Simulation summary

ScNi2B2 (C2/c); r2SCAN meta-GGA; hull distance: 50 meV atom⁻¹; cohesive energy per atom: 5.72 eV atom⁻¹; Fermi-level density of states: 0.53 per eV per atom; bare linear specific-heat coefficient γb: 6.30 mJ/(mol K²); crystal density: 5.56 g/cm³
Co7Mn (P-6m2, no. 187); PBEsol+DMFT; electronic specific heat coefficient: 87.44 mJ/(mol K²)
Ag6LaSr5 (Immm, no. 71); r2SCAN meta-GGA; hull distance: 48 meV atom⁻¹; cohesive energy per atom: 2.75 eV atom⁻¹; Fermi-level density of states: 0.77 per eV per atom; bare linear specific-heat coefficient γb: 21.7 mJ/(mol K²); crystal density: 5.81 g/cm³
FeBr2·4H2O (P2_1/c, no. 14); r²SCAN+U+rVV10; constant-volume heat capacity (Cv, 50 K): 63 J/(mol K); constant-volume heat capacity (Cv, 100 K): 118 J/(mol K); constant-volume heat capacity (Cv, 200 K): 184 J/(mol K); constant-volume heat capacity (Cv, 298 K): 222 J/(mol K); constant-volume heat capacity (Cv, 600 K): 270 J/(mol K); constant-volume heat capacity (Cv, 1000 K): 300 J/(mol K)
Ba3P (R-3m, no. 166); r²SCAN+rVV10; hull distance: 41 meV atom⁻¹; cohesive energy per atom: 3.31 eV atom⁻¹; Fermi-level density of states: 0.18 per eV per atom; bare linear specific-heat coefficient γb: 1.68 mJ/(mol K²); crystal density: 3.41 g/cm³
Co8WTiTa2 (P-4m2, no. 115), at 6 GPa; PBEsol+DMFT; electronic specific heat coefficient: 75.28 mJ/(mol K²)
YNaSiO4 (Pnma, no. 62); r2SCAN meta-GGA; vibrational entropy S_vib at T = 50 K: 5.6 J/(mol K); vibrational entropy S_vib at T = 100 K: 28.0 J/(mol K); vibrational entropy S_vib at T = 200 K: 79.8 J/(mol K); vibrational entropy S_vib at T = 298 K: 125.3 J/(mol K); vibrational entropy S_vib at T = 600 K: 225.4 J/(mol K); vibrational entropy S_vib at T = 1000 K: 308.7 J/(mol K)
NiSrSi (C2/m, no. 12); r2SCAN meta-GGA; hull distance: 15 meV atom⁻¹; cohesive energy per atom: 4.24 eV atom⁻¹; Fermi-level density of states: 0.55 per eV per atom; bare linear specific-heat coefficient γb: 3.93 mJ/(mol K²); crystal density: 4.38 g/cm³
Ca3CrZr4As8O32 (I-42m, no. 121), element: Cr; harmonic phonons (r²SCAN, with PBEsol+U's Born charges); upper edge divided by lower edge of the lowest-frequency gap in the r2SCAN phonon spectrum (set to 1 without a gap): 1.39; E_ZPE (r2SCAN): 75.0 meV atom⁻¹; harmonic vibrational entropy at 298 K from r2SCAN: 869 J/(mol K); molar heat capacity at constant volume at 298 K (harmonic, r²SCAN): 869 J/(mol K); average vibrational frequency of Cr (r2SCAN): 183 1/cm; mean force constant of Cr (r2SCAN): 133 N/m
Hf4BN3 (Pm-3m, no. 221); r²SCAN+rVV10, harmonic; upper edge divided by lower edge of the lowest-frequency gap in the r2SCAN phonon spectrum (set to 1 without a gap): 1.98; E_ZPE (r2SCAN): 62.6 meV atom⁻¹; harmonic vibrational entropy at 298 K from r2SCAN: 172.8 J/(mol K)
Na4MnPu3S8 (R-3m); r2SCAN meta-GGA; hull distance: 6 meV atom⁻¹; cohesive energy per atom: 4.29 eV atom⁻¹; Fermi-level density of states: 0.50 per eV per atom; bare linear specific-heat coefficient γb: 18.7 mJ/(mol K²); crystal density: 5.21 g/cm³; E_form (SOC): -1.737 eV atom⁻¹
Rh2MgSi (Fm-3m, no. 225); PBEsol+DMFT; electronic specific heat coefficient: 2.548 mJ/(mol K²)
TiRuIrGa (F-43m); r2SCAN meta-GGA; vibrational entropy S_vib at T = 50 K: 6.4 J/(mol K); vibrational entropy S_vib at T = 100 K: 30.8 J/(mol K); vibrational entropy S_vib at T = 200 K: 80.0 J/(mol K); vibrational entropy S_vib at T = 298 K: 115.2 J/(mol K); vibrational entropy S_vib at T = 600 K: 182.0 J/(mol K); vibrational entropy S_vib at T = 1000 K: 232.4 J/(mol K)
Hg2SbP (R3m); r²SCAN+rVV10; hull distance: 91 meV atom⁻¹; cohesive energy per atom: 1.87 eV atom⁻¹; Fermi-level density of states: 0.33 per eV per atom; bare linear specific-heat coefficient γb: 3.12 mJ/(mol K²); crystal density: 9.50 g/cm³; E_form (SOC): 0.093 eV atom⁻¹
NiMgP (P4/nmm, no. 129); PET-OMAD-S (machine-learned potential); entropy at 298.15 K: 80.91 J/(mol K)
OsHoB2 (Pnma, no. 62); r2SCAN meta-GGA (remark: 4f levels left out); hull distance: 0.0 meV atom⁻¹; Fermi-level density of states: 0.36 per eV per atom; bare linear specific-heat coefficient γb: 3.36 mJ/(mol K²); crystal density: 12.75 g/cm³; E_form (SOC): -0.668 eV atom⁻¹